According to r²SCAN, Ba8Ni2Cu in C2/m, no. 12 has a maximum ρλ over the transport axes of 53.0 ×10⁻¹⁶ Ω m² and a transport spin polarisation of -8 %.

According to r²SCAN, Fe4ZnAl in Cmcm, no. 63 has a maximum ρλ over the transport axes of 13.1 ×10⁻¹⁶ Ω m² and a transport spin polarisation of 72 %.

According to r²SCAN, Mg5Pt4Cu in P4/mmm, no. 123 has a maximum ρλ over the transport axes of 14.4 ×10⁻¹⁶ Ω m².

At the r²SCAN level, Ta3WB4 in Amm2, no. 38 shows a maximum ρλ over the transport axes of 15.1 ×10⁻¹⁶ Ω m².

According to r²SCAN, Hf2ZrFe2Pd2As4 in Pm, no. 6 has a maximum ρλ over the transport axes of 161 ×10⁻¹⁶ Ω m² and a transport spin polarisation of -26 %.

According to r²SCAN, Ca2NiPd3As4 in P-4m2 has a maximum ρλ over the transport axes of 27.2 ×10⁻¹⁶ Ω m².

At the r²SCAN level, Ti2Te3 in C2/m shows a maximum ρλ over the transport axes of 116 ×10⁻¹⁶ Ω m² and a transport spin polarisation of 65 %.

At the r²SCAN level, Rh3In2Se2 in R-3m, no. 166 shows a maximum ρλ over the transport axes of 23.3 ×10⁻¹⁶ Ω m².

According to r²SCAN, CaPd3Sb in Imma, no. 74 has a maximum ρλ over the transport axes of 38.1 ×10⁻¹⁶ Ω m².

At the r²SCAN level, LaPt2GaSi in P4/nmm, no. 129 shows a maximum ρλ over the transport axes of 63.2 ×10⁻¹⁶ Ω m².

At the r²SCAN level, Cu2MnCr3Se8 in R-3m, no. 166 shows a maximum ρλ over the transport axes of 41.9 ×10⁻¹⁶ Ω m² and a transport spin polarisation of 52 %.

According to r²SCAN, VW3B4 in Pmm2 has a maximum ρλ over the transport axes of 9.84 ×10⁻¹⁶ Ω m².

At the r²SCAN level, Lu2Co2Pb in Cmmm, no. 65 shows a maximum ρλ over the transport axes of 80.7 ×10⁻¹⁶ Ω m².

At the r²SCAN level, BaSr2Zn9 in R-3m, no. 166 shows a maximum ρλ over the transport axes of 21.6 ×10⁻¹⁶ Ω m².

According to r²SCAN, Sr8Ag2In in C2/m, no. 12 has a maximum ρλ over the transport axes of 50.7 ×10⁻¹⁶ Ω m².

According to r²SCAN+rVV10, PdSiTe4 in Cmc21, no. 36 has a maximum ρλ over the transport axes of 100 ×10⁻¹⁶ Ω m².

At the r²SCAN level, Ti3Pt4Si4 in Immm, no. 71 shows a maximum ρλ over the transport axes of 36.8 ×10⁻¹⁶ Ω m².

According to r²SCAN, LaRh3Sn2 in P6mm, no. 183 has a maximum ρλ over the transport axes of 29.8 ×10⁻¹⁶ Ω m².

At the r²SCAN level, Ta4RhSi in P4/mcc, no. 124 shows a maximum ρλ over the transport axes of 19.1 ×10⁻¹⁶ Ω m².

At the r²SCAN level, SrCaSi4 in P-3m1 shows a maximum ρλ over the transport axes of 63.1 ×10⁻¹⁶ Ω m².

According to r²SCAN, NiPtAl2 in P4/mmm, no. 123 has a maximum ρλ over the transport axes of 8.55 ×10⁻¹⁶ Ω m².

According to r²SCAN, YPd2Sn in P63/mmc, no. 194 has a maximum ρλ over the transport axes of 21.7 ×10⁻¹⁶ Ω m².

At the r²SCAN+rVV10 level, Ba8Cu3In4N5 in Immm, no. 71 shows a maximum ρλ over the transport axes of 316 ×10⁻¹⁶ Ω m².

At the r²SCAN level, CaAu2GaAl in P4/nmm, no. 129 shows a maximum ρλ over the transport axes of 50.3 ×10⁻¹⁶ Ω m².

At the r²SCAN level, NbVGa in Imma, no. 74 shows a maximum ρλ over the transport axes of 19.7 ×10⁻¹⁶ Ω m².

According to r²SCAN, MgHfZn11 in C2/m, no. 12 has a maximum ρλ over the transport axes of 20.2 ×10⁻¹⁶ Ω m².

According to r²SCAN+rVV10, La2Co in C2/m has a maximum ρλ over the transport axes of 52.8 ×10⁻¹⁶ Ω m².

At the r²SCAN level, PdAu in Pmma shows a maximum ρλ over the transport axes of 16.1 ×10⁻¹⁶ Ω m².

According to r²SCAN, InTa3S6 in P63/mcm, no. 193 has a maximum ρλ over the transport axes of 247 ×10⁻¹⁶ Ω m².

At the r²SCAN level, RbAu4In2 in I4/mcm, no. 140 shows a maximum ρλ over the transport axes of 28.5 ×10⁻¹⁶ Ω m².

At the r²SCAN level, Mn2Pd5In in Pbam, no. 55 shows a maximum ρλ over the transport axes of 19.2 ×10⁻¹⁶ Ω m² and a transport spin polarisation of 63 %.

At the r²SCAN level, TiCu8Zn2 in C2/m, no. 12 shows a maximum ρλ over the transport axes of 20.5 ×10⁻¹⁶ Ω m².